Computed values

1. CoPt2Cu intermetallic (space group No. 166): r2SCAN reflectivity (450 nm) 61 %, reflectivity (550 nm) 65 %, reflectivity (633 nm) 68 %, reflectivity (650 nm) 69 %
2. Ca2O2BrCl2 (space group No. 12): r2SCAN+rVV10 atomic volume 21.0 Å³ per atom
3. wurtzite AlN (space group P63mc), B on Al's site next to Li on Al's site: HSE06 (remark: the host may rearrange around B_Al–Li_Al(+2); shallow levels aren't counted) maximum stable defect charge q 2 e
4. Sr2Mg3Pd4 (space group Cmce): r2SCAN unscreened free-carrier plasma energy ħω_p 3.09 eV, minimum Drude plasma frequency over polarization directions 2.92 eV, first (lowest) plasmon energy 7.24 eV, plasmonic FOM (−Re ε/Im ε) at 633 nm 0.70, solar absorptance αs (opaque) 35 %, visible transmittance T_vis at a film thickness of 10 nm 38 %